Calculated properties

Q: What does r2SCAN give for GaSc3N2 (P6_3/mmc)?
A: The r2SCAN pairing gap variation over the Fermi surface, with spin-orbit correction if any is 201 %, the London penetration depth λL in the clean limit is 72.3 nm, the r2SCAN superconducting coherence length in the clean limit, including any spin-orbit correction is 54 nm, the λ × mean-squared phonon energy from r2SCAN (SOC correction included, if any) is 365 meV² and the logarithmic average phonon frequency ω_log in r2SCAN, including any spin-orbit correction is 6.6 meV.